We ran DFT (r2SCAN) on Ba2MgZn3In4 (P-4m2, tetragonal) and found that its unscreened Drude ħω_p is 4.96 eV, its unscreened plasma energy (minimum over polarisation directions) is 4.70 eV, its lowest volume plasmon energy E_p is 10.54 eV, its −Re(ε)/Im(ε) at a wavelength of 633 nm is 0.14, its absorptance averaged over the solar spectrum in the opaque limit is 40 % and its luminous transmittance of a 10 nm thick film is 25 %.

We ran DFT (r2SCAN) on Ti2TaIn (P4/mmm, tetragonal) and found that its unscreened Drude ħω_p is 3.31 eV, its unscreened plasma energy (minimum over polarisation directions) is 1.97 eV, its lowest volume plasmon energy E_p is 17.22 eV, its absorptance averaged over the solar spectrum in the opaque limit is 46 %, its luminous transmittance of a 10 nm thick film is 20 % and its energy width ΔE of the hyperbolic window is 0.00 eV.

We ran DFT (r2SCAN) on Zr3TiC2Se2 (P3m1, trigonal) and found that its unscreened Drude ħω_p is 2.70 eV, its unscreened plasma energy (minimum over polarisation directions) is 2.03 eV, its lowest volume plasmon energy E_p is 20.23 eV, its −Re(ε)/Im(ε) at a wavelength of 633 nm is 0.02, its absorptance averaged over the solar spectrum in the opaque limit is 49 % and its luminous transmittance of a 10 nm thick film is 43 %.

We ran DFT (r2SCAN) on Pd2MnAl (P4/mmm, tetragonal) and found that its unscreened Drude ħω_p is 5.79 eV, its unscreened plasma energy (minimum over polarisation directions) is 3.93 eV, its −Re(ε)/Im(ε) at a wavelength of 633 nm is 0.11, its absorptance averaged over the solar spectrum in the opaque limit is 37 %, its luminous transmittance of a 10 nm thick film is 32 % and its energy width ΔE of the hyperbolic window is 0.00 eV.

We ran DFT (r2SCAN) on Ca3Ag2InAl6 (R-3m, rhombohedral) and found that its unscreened Drude ħω_p is 4.70 eV, its unscreened plasma energy (minimum over polarisation directions) is 3.69 eV, its lowest volume plasmon energy E_p is 12.50 eV, its −Re(ε)/Im(ε) at a wavelength of 633 nm is 0.25, its absorptance averaged over the solar spectrum in the opaque limit is 34 % and its luminous transmittance of a 10 nm thick film is 21 %.

When HoRuSi (Pnma, orthorhombic) is calculated with DFT (r2SCAN), the unscreened Drude ħω_p is 2.96 eV, the unscreened plasma energy (minimum over polarisation directions) is 2.06 eV, the lowest volume plasmon energy E_p is 17.74 eV, the absorptance averaged over the solar spectrum in the opaque limit is 49 %, the luminous transmittance of a 10 nm thick film is 27 % and the energy width ΔE of the hyperbolic window is 0.00 eV.

We ran DFT (r2SCAN) on Ca3Pt7B2 (R-3m, rhombohedral) and found that its unscreened Drude ħω_p is 3.17 eV, its unscreened plasma energy (minimum over polarisation directions) is 2.70 eV, its −Re(ε)/Im(ε) at a wavelength of 633 nm is 0.46, its absorptance averaged over the solar spectrum in the opaque limit is 39 %, its luminous transmittance of a 10 nm thick film is 28 % and its energy width ΔE of the hyperbolic window is 0.00 eV.

We ran DFT (r2SCAN) on BaTa4O6 (P4/mmm, tetragonal) and found that its unscreened Drude ħω_p is 3.30 eV, its unscreened plasma energy (minimum over polarisation directions) is 2.76 eV, its lowest volume plasmon energy E_p is 11.08 eV, its absorptance averaged over the solar spectrum in the opaque limit is 63 %, its luminous transmittance of a 10 nm thick film is 39 % and its energy width ΔE of the hyperbolic window is 0.00 eV.